## WTaRu6 (P-6m2, no. 187)
PET-MAD-S 1.6 (machine-learned potential) results
conventional cell volume: 113.9 Å³
number of atoms in the cell: 8
volume per atom: 14.24 Å³

## ScBeC (P6_3/mmc, no. 194)
GGA-PBE results
unit cell volume (Z = 2): 61.14 Å³

## TaNb2Mo5 (I4/mmm)
GGA-PBEsol results
conventional cell volume (16 atoms): 256.9 Å³
volume per atom: 16.06 Å³

## La4In2O9 (C2/m, no. 12)
r²SCAN results
unit cell volume: 463.5 Å³
number of atoms in the cell: 30

## La2ScCu (P4mm, no. 99)
GGA-PBEsol results
unit cell volume (4 atoms): 100.6 Å³

## Cu2RuO5 (I4mm, no. 107)
r2SCAN+U+rVV10 results
unit-cell volume (16 atoms): 255.2 Å³

## orthorhombic KO4Cl
PET-MAD-S 1.6+D3(BJ) (machine-learned potential) results
unit cell volume: 347.1 Å³
number of atoms in the cell: 24

## Na2AcCmTe4 (I-4m2)
r²SCAN results
unit cell volume: 561.3 Å³
number of atoms in the cell: 16